compound & space group & method & number of 4p electrons per rubidium atom in filled states & DOS-weighted average of E − E_VBM over occupied Rb 4p states [eV] & number of 6d electrons per protactinium atom in filled states & number of 5f electrons per protactinium atom in filled states & DOS-weighted average of E − E_VBM over occupied Pa 5f states [eV] & number of 3p electrons per chlorine atom in filled states \\
\hline
RbPaCl6 & R-3m & r2SCAN+rVV10 & 6.0 & -8.86 & 2.5 & 1.6 & -1.27 & 5.3 \\